Simulation summary

- RbBiCr2O8 (Pnna): r²SCAN field gradient Vzz (Rb) -3.35 ×10²¹ V/m², field gradient's asymmetry (Rb) 0.40, quadrupole coupling size (Rb) 10.8 MHz, highest NQR line (Rb) 5.56 MHz, field gradient Vzz (Bi) -19.1 ×10²¹ V/m², field gradient's asymmetry (Bi) 0.34
- BaAs2P (C2/m), point defect Si_P, 1/8 substitution: r²SCAN lattice constant a 11.91 Å, lattice constant b 8.018 Å, lattice constant c 4.958 Å, mean distance from the doped site to its 3 nearest neighbours 2.345 Å, change in volume per atom 0.325 %